Within AMSET without the carriers' screening of phonons (r2SCAN's bands fitted to HSE06's, with spin-orbit coupling), ordered Mg0.2Zn0.8Te (space group No. 156) is found to have a ratio of POP to total scattering rate for electrons in the pristine crystal at T = 600 K of 94 %, an AMSET n-type PF_best/PF_worst at 600 K and the optimal doping for the best axis of 32.1, a maximum n-type power factor along the best axis at 600 K (AMSET) of 9.2 μW/(cm K²), an electrical conductivity at an electron concentration of 10¹⁹ cm⁻³ and 600 K (AMSET) of 182 S/cm and an electron drift mobility μ computed using AMSET at a carrier density of 10¹⁹ cm⁻³ and 600 K of 114 cm² V⁻¹ s⁻¹.